First-principles data

At the DFT-r2SCAN level, MgMoB4 (P6/mmm, no. 191) shows a second-order elastic constant C<sub>11</sub> of 604 GPa, a second-order elastic constant C<sub>12</sub> of 80.3 GPa, a second-order elastic constant C<sub>13</sub> of 52.1 GPa, a second-order elastic constant C<sub>33</sub> of 394 GPa and a second-order elastic constant C<sub>44</sub> of 134 GPa.